We ran r²SCAN with hybrid band edges on Ga2AsSb with an a-Zr0.8Hf0.2O2 overlayer (remark: a learned potential made the glass; this method failed its lab check) and found that its electron injection barrier is 1.904 eV and its hole injection barrier is 3.216 eV.
When RbKMn2Br6 in C2/c is calculated with r²SCAN+U+rVV10, the occupation n_4p per Rb atom is 6.0, the occupied Rb 4p band center relative to the valence band maximum is -9.22 eV, the occupation n_3p per K atom is 6.0, the occupied K 3p band center relative to the valence band maximum is -11.56 eV, the occupation n_3d per Mn atom is 5.2 and the occupied Mn 3d band center relative to the valence band maximum is -2.79 eV.
When Pu2H3Cl in P-3m1 is calculated with DFT (r2SCAN), the Fermi-level DOS projected onto Pu 6d orbitals (per eV per Pu atom) is 0.037, the Fermi-level DOS projected onto Pu 5f orbitals (per eV per Pu atom) is 1.66, the Fermi-level DOS projected onto H 1s orbitals (per eV per H atom) is 0.001 and the Fermi-level DOS projected onto Cl 3p orbitals (per eV per Cl atom) is 0.022.
We ran DFT (r2SCAN) on Y3P2Se in I4/mmm and found that its Fermi-level DOS projected onto Y 4d orbitals (per eV per Y atom) is 0.41, its Fermi-level DOS projected onto P 3p orbitals (per eV per P atom) is 0.071 and its Fermi-level DOS projected onto Se 4p orbitals (per eV per Se atom) is 0.059.
When Cs4FeSbCl12 in P4/mmm is calculated with r²SCAN+U+rVV10, the hull distance is 0.0 meV per atom, the density is 3.54 g/cm^3 and the formation energy with SOC is -1.641 eV atom⁻¹.
We ran DFT (r2SCAN) on Sr2Pt4AuSb3 in P-4m2 and found that its EFG tensor eigenvalue Vzz for Sr is 0.43 ×10²¹ V/m², its Sr quadrupolar asymmetry parameter ηQ is 0.76, its magnitude of e²qQ/h at the Sr site is 3.21 MHz and its highest-frequency Sr NQR line is 0.509 MHz.
We ran TM on CaO2(010) in Pna2_1 (5.4-Å-thick slab) (remark: doubtful: the run may have ended in a false, metastable or unconverged electronic or spin state) and found that its calculated band gap Eg is 0.98 eV.
When U2RhC2(001) in I4/mmm (12.3-Å-thick slab) is calculated with CHGNet 0.3.0 (machine-learned potential), the surface energy σ is 1.61 J/m^2.
We ran r²SCAN+rVV10 on Pb4I7Br in P3m1 and found that its volume per atom is 41.4 Å³/atom.
When CoPt3Ni3 in Imm2 is calculated with DFT (PBEsol), the formation enthalpy is -0.04 eV atom⁻¹.
We ran DFT (PBEsol) on MoGa in I4_1/amd and found that its DOS near EF (about ±0.4 eV) is 0.715 states/eV per atom.
We ran r²SCAN + SOC on electrons in half-Heusler TiIrSb in F-43m (remark: The undoped crystal's own electrons and holes change the coefficient by 10 μV/K or more up to 10¹⁹ per cm³ at 900 K, and the second set's often at heavier doping and lower temperature too. Those values hang on the gap, and on giving electrons and holes the same relaxation time. HSE06 gives these bands a gap of 1.59 eV) and found that its highest power factor normalised by the relaxation time at 300 K is 16 ×10¹⁰ W/(m K² s), its highest power factor normalised by the relaxation time at 600 K is 51 ×10¹⁰ W/(m K² s) and its highest power factor normalised by the relaxation time at 900 K is 78 ×10¹⁰ W/(m K² s).
We ran DFT (r2SCAN) on Y3ZrZn4 in P4/mmm and found that its formation enthalpy is -0.35 eV atom⁻¹.
We ran DFT (r2SCAN) on Sc4Nb2Ga3N3 in C2/c and found that its occupation n_3d per Sc atom is 1.7, its centre of gravity of the occupied Sc 3d states with respect to the Fermi energy is -2.66 eV, its occupation n_4d per Nb atom is 3.8, its centre of gravity of the occupied Nb 4d states with respect to the Fermi energy is -2.84 eV, its occupation n_4s per Ga atom is 1.2 and its centre of gravity of the occupied Ga 4s states with respect to the Fermi energy is -6.13 eV.
We ran r²SCAN shifted to the HSE06 gap on Ca5MgS6 in C2/m and found that its long-wavelength refractive index is 2.14, its clamped-ion dielectric permittivity ε(∞) is 4.59, its real part of the complex refractive index at 589 nm is 2.22, its long-wavelength birefringence is 0.000, its Δn(589 nm) is 0.000 and its Abbe value is 21.
When a tetragonal manganese(II) fluoride (100)/cubic cadmium telluride (110) stack is calculated with r²SCAN+rVV10 with HSE06 band edges, the valence band offset Ev(MnF2) − Ev(CdTe) is -1.85 eV and the conduction band offset Ec(MnF2) − Ec(CdTe) is 1.67 eV.
We ran DFT (r2SCAN) on MgTiIrAl in F-43m (temp. 600 K) and found that its phonon thermal conductivity (κph) is 5.4 W/(m K), its kL (no isotope scattering) is 5.4 W/(m K), its lattice thermal conductivity at a grain size of 100 nm is 4.0 W/(m K), its lattice heat diffusivity is 2.0 mm²/s, its volumetric heat capacity at constant volume is 2.67 MJ/(m³ K) and its heat-capacity-weighted mean anharmonic linewidth relative to frequency (%) is 2.2.
We ran DFT (PBEsol) on Ga2Se2Te in I4_1md (-4.5% biaxial strain in (110), no Poisson relaxation) and found that its lowest zone-centre optic mode frequency (negative when imaginary) is 41.03 cm^-1.
We ran DFT (r2SCAN) on Rb3PdH5 in P4/mbm and found that its occupation n_4p per Rb atom is 6.0, its occupied Rb 4p band center relative to the valence band maximum is -10.68 eV, its occupation n_4d per Pd atom is 9.3, its occupied Pd 4d band center relative to the valence band maximum is -1.72 eV, its occupation n_1s per H atom is 1.4 and its occupied H 1s band center relative to the valence band maximum is -1.94 eV.
When TaFe2Pt in I-4m2 is calculated with DFT (r2SCAN), the magnitude of the Ta spin magnetic moment with spin-orbit coupling is 0.46 μB, the magnitude of the Fe spin magnetic moment with spin-orbit coupling is 2.56 μB and the net μ_spin (SOC) is 4.23 μB per formula unit.
When K3BaPu2O9 in Cm is calculated with DFT (r2SCAN), the electron effective mass is 6.70 mₑ.
We ran r²SCAN+U and HSE06 on MgCrP2O7 in C2 (remark: signs depend on the cell's orientation) and found that its piezoelectric constant d14 is -12.4 pC/N, its piezoelectric constant d16 is 8.4 pC/N, its piezoelectric constant d21 is -0.7 pC/N, its piezoelectric constant d22 is 0.2 pC/N, its piezoelectric constant d23 is -0.1 pC/N and its piezoelectric constant d25 is 1.1 pC/N.
We ran r²SCAN+rVV10 on C2H4N8O6 in P-1 and found that its elastic constant C11 is 24.6 GPa, its elastic constant C12 is 13.9 GPa, its elastic constant C13 is 14.5 GPa, its elastic constant C22 is 35.7 GPa, its elastic constant C23 is 12.1 GPa and its elastic constant C33 is 19.9 GPa.
We ran rVV10 on Ge2S3 in R-3 and found that its lowest zone-centre optic mode frequency (negative when imaginary) is 72.25 cm^-1.
When Y3Mg3N5 in P6_3/mmc is calculated with hybrid DFT (HSE06), the calculated smallest direct gap is 2.34 eV, the calculated Eg (with SOC) is 1.91 eV, the density is 4.55 g/cm^3 and the energy above the lowest-energy combination of other phases is 31 meV per atom.
We ran DFT (r2SCAN) on RuCu2Al3 in P4/mmm and found that its Fermi-level DOS projected onto Ru 4d orbitals (per eV per Ru atom) is 0.17, its Fermi-level DOS projected onto Cu 3d orbitals (per eV per Cu atom) is 0.052 and its Fermi-level DOS projected onto Al 3p orbitals (per eV per Al atom) is 0.15.
We ran r²SCAN+rVV10 on AgTcH2F8 in P-1 and found that its formation enthalpy is -1.91 eV atom⁻¹.
We ran DFT (r2SCAN) on CaYZnAl in F-43m and found that its abs. cross section per particle volume (small sphere in water, 400–700 nm) is 15 μm²/μm³ and its abs. cross section per particle volume (small sphere in water, 700–1350 nm) is 8.5 μm²/μm³.
When EuGa3(BO3)4 in C2 is calculated with hybrid DFT (HSE06), the calculated band gap Eg is 2.80 eV.
When K2CaP2O7 in P2_1/c is calculated with DFT (r2SCAN), the elastic constant C11 is 107 GPa, the elastic constant C12 is 30.0 GPa, the elastic constant C13 is 30.4 GPa, the elastic constant C22 is 90.5 GPa, the elastic constant C23 is 19.7 GPa and the elastic constant C33 is 83.3 GPa.
We ran r²SCAN + SOC on holes in Pb3O4 in Pbam and found that its thermoelectric power (TEP) at 600 K with doping of 1e+18 per cubic centimetre is 516 μV/K, its thermoelectric power (TEP) at 600 K with doping of 1e+19 per cubic centimetre is 321 μV/K, its thermoelectric power (TEP) at 600 K with doping of 1e+20 per cubic centimetre is 146 μV/K and its thermoelectric power (TEP) at 600 K with doping of 1e+21 per cubic centimetre is 71 μV/K.
We ran DFT (r2SCAN) on YMn3Si2 in C2/m and found that its EFG tensor eigenvalue Vzz for Y is -2.94 ×10²¹ V/m² and its Y quadrupolar asymmetry parameter ηQ is 0.14.